{"compound": "Hf6NiGa2", "space_group": "P-62m", "method": "PBEsol + SOC", "superconducting gap Δ [meV]": 0.53, "superconducting gap spread [%]": 77, "London penetration length [nm]": 69, "coherence length in the superconducting state [nm]": 76, "renormalized Sommerfeld coefficient γ_0(1 + λ_ep) [mJ/(K² mol of formula units)]": 34, "electronic density of states N(E_F) for both spin directions [per eV per atom]": 0.90}
{"compound": "Pm3̄m TmAu(110)/Cmcm ScGe(001), lattice match 2", "method": "r2SCAN+rVV10", "ideal work of separation (W_sep) [J m⁻²]": 2.30, "shortest nearest-neighbor distance across the interface [Å]": 2.73, "Φ(TmAu) − Φ(ScGe) [eV]": -0.0820}
{"compound": "Ni₂NpSi₂", "space_group": "#139", "method": "DFT-r2SCAN", "average QTAIM atomic volume of Np [Å³]": 19.4, "average QTAIM atomic volume of Ni [Å³]": 13.2, "average QTAIM atomic volume of Si [Å³]": 14.8}
{"compound": "As₄FeSi₄", "space_group": "#1", "system": "vacancy on the arsenic sublattice, under growth conditions most conducive to the defect, on the 1a site at (0.16, 0.02, 0.31)", "method": "r2SCAN with HSE06 band edges", "remark": "further charges may be stable", "formation energy at the VBM for charge state +1 [eV]": 1.69, "formation energy at the VBM for charge state 0 [eV]": 2.42, "formation energy at the VBM for charge state -1 [eV]": 3.41, "formation energy at the VBM for charge state -2 [eV]": 4.83, "formation energy at the VBM for charge state -3 [eV]": 6.15}
{"compound": "Co2P2O7", "space_group": "P-1", "method": "DFT-HSE06", "ε_∞": 3.06, "refractive index": 1.75, "birefringence δ": 0.024, "optical reflectivity at photon energies below E_g": 0.074, "electronic polarizability α_e [Å³ per formula unit]": 11.6}
{"compound": "Au4SnSb", "space_group": "P4mm", "method": "vdW-DF", "D(E) averaged from about 0.2 eV below to about 0.2 eV above E_F [states/eV per atom]": 0.379}
{"compound": "film of Pm3̄m TiRu(100) on R3̄m CaGa₂As₂(112̄0)", "method": "r2SCAN+rVV10 with HSE06 band edges", "remark": "this method failed a lab check: a barrier's change between two metals on one substrate", "n-type barrier height [eV]": 0.885, "p-type barrier height [eV]": -0.482}
{"compound": "P substituting for Ge or Si at the Ti₅Si₃(0001)/Si₀.₅Ge₀.₅(111) interface", "system": "1.88×10¹⁴ cm⁻²", "method": "DFT-HSE06", "remark": "another sort of site lies lower; an idealized interface; the same calculation in r2SCAN failed its lab check", "Δφ_Bn, doped minus clean interface [eV]": -0.04}
{"compound": "ZnS", "system": "Si migration by the interstitial mechanism, zinc-blende, charge 0", "method": "CCSD(T) embedded in RPA+", "remark": "At the highest saddle the closed shell isn't the lowest electronic state; this method missed its lab check", "migration barrier in all three dimensions [eV]": 0.77}
{"compound": "PuSc₂Se₆Tl₃", "space_group": "#12", "method": "r2SCAN+rVV10 shifted to the HSE06 gap", "calculated absorption onset relative to the band gap [eV]": 0.30, "E_onset (direct absorption, α = 10/μm) [eV]": 2.67, "direct-transition absorption coefficient α(589 nm) [per μm]": 2.1, "limiting efficiency of a 0.5-micrometre-thick solar cell based on the direct absorption spectrum [%]": 22.0}
{"compound": "akatoreite (Al₂H₈Mn₉O₃₂Si₈)", "method": "r2SCAN+U", "net magnetization [μ_B/atom]": 0.1}
{"compound": "C₄CuN₄Ni", "space_group": "#63", "method": "r2SCAN+rVV10 and HSE06", "frequency ω of the strongest infrared-active mode [cm⁻¹]": 2202, "band strength A of the most intense IR absorption [km/mol]": 871, "total integrated IR intensity [km/mol]": 2175, "ω_LO,max [cm⁻¹]": 2264}
{"compound": "Ge₃Rh₄SbY₂", "space_group": "#115", "method": "DFT-r2SCAN", "ρλ figure of merit along the worst transport axis [×10⁻¹⁶ Ω m²]": 34.9}
{"compound": "Bi₃FO₁₄Se₅", "space_group": "#4", "method": "r2SCAN shifted to the HSE06 gap", "E_onset (direct absorption, α = 1/μm) [eV]": 4.99, "calculated absorption onset relative to the band gap [eV]": 0.10, "E_onset (direct absorption, α = 10/μm) [eV]": 5.16, "direct-transition absorption coefficient α(589 nm) [per μm]": 0.00, "limiting efficiency of a 0.5-micrometre-thick solar cell based on the direct absorption spectrum [%]": 0.0}
{"compound": "TlBa4Bi3O12", "space_group": "C2/m", "method": "DFT-r2SCAN", "total DOS at the Fermi energy calculated with SOC [per eV per atom]": 0.08}
{"compound": "Ga₂GeMgN₄", "space_group": "#121", "system": "interstitial hydrogen atom, at the allowed chemical potentials that minimize its formation energy", "method": "r2SCAN with HSE06 band edges", "formation energy at the VBM for charge state +1 [eV]": -0.40, "formation energy at the VBM for charge state -1 [eV]": 5.52}
{"compound": "Cl₆GaNpPb", "space_group": "#163", "method": "r2SCAN+U", "volume magnetization μ_0M [T]": 0.16}
{"compound": "Ga₃SiSr₄", "space_group": "#25", "method": "DFT-r2SCAN", "11 component of the elastic stiffness tensor in Voigt notation [GPa]": 75.1, "12 component of the elastic stiffness tensor in Voigt notation [GPa]": 16.0, "13 component of the elastic stiffness tensor in Voigt notation [GPa]": 21.7, "22 component of the elastic stiffness tensor in Voigt notation [GPa]": 56.0, "23 component of the elastic stiffness tensor in Voigt notation [GPa]": 29.0, "33 component of the elastic stiffness tensor in Voigt notation [GPa]": 49.1}
{"compound": "P6₃mc ZnS(101̄0) [4H polytype]/Fm3̄m PbSe(111)", "method": "r2SCAN+rVV10", "ideal work of separation (W_sep) [J m⁻²]": 0.34, "shortest nearest-neighbor distance across the interface [Å]": 2.42, "interface dipole potential [eV]": 0.87}
{"compound": "Cs3SO4Br", "space_group": "P-43m", "method": "MN15-L", "remark": "doubtful", "hole effective mass (harmonic mean over directions) [m0]": 8.089}
{"compound": "NO₂PbTa", "space_group": "#99", "method": "WC", "remark": "doubtful", "conduction-band effective mass [m0]": 0.50}
{"compound": "Cu₂S₄SnZn", "space_group": "#82", "method": "DFT-r2SCAN", "unit-cell edge length a [Å]": 5.414, "length of lattice vector c [Å]": 10.82, "ρ [g/cm^3]": 4.601, "mean distance to the closest neighbouring atom [Å]": 2.322, "minimum first-shell coordination distance d_min of Cu [Å]": 2.299, "longest Cu–X distance (X = first-shell neighbor) [Å]": 2.302, "observed": "a = 5.427, c = 10.848 Å (kesterite, X-ray diffraction), density = 4.61 g/cm³ (tetragonal)"}
{"compound": "ZnAlON", "space_group": "Pmc21", "system": "Al vacancy, in equilibrium with the phases into which the crystal would decompose", "method": "r2SCAN with HSE06 band edges", "remark": "further charges may be stable", "formation energy at the VBM for charge state +3 [eV]": 2.71, "formation energy at the VBM for charge state +2 [eV]": 3.86, "formation energy at the VBM for charge state +1 [eV]": 4.83, "formation energy at the VBM for charge state 0 [eV]": 6.80, "formation energy at the VBM for charge state -1 [eV]": 6.86, "formation energy at the VBM for charge state -2 [eV]": 8.84}
{"compound": "Ca(111)/bixbyite-type Sc₂O₃(110) stack", "method": "r2SCAN+rVV10", "remark": "this method failed a lab check: a work of adhesion's change between two substrates", "separation work [J m⁻²]": 1.17}